Computed values

At the GGA-PBEsol level, SrRu$_2$Sn$_2$ [I4/mmm] (wavelength: 633, thickness: 10) shows a smallest eigenvalue of the plasma frequency tensor of 2.15 eV, a plasma frequency anisotropy ω$_p$,mid/ω$_p$,max along the principal axes of 1, a reflectance at 633 nm of 46 %, a Q$_{LSP}$ (−ε′/ε″) at 633 nm of 0.00, a CIELAB lightness of 74 and an a* (+ red, − green) of -1.